First-principles data

CsTlPaBr6 (space group P-31c, #163) by r2SCAN+rVV10 → unit cell volume 729.0 Å³, number of atoms in the cell 18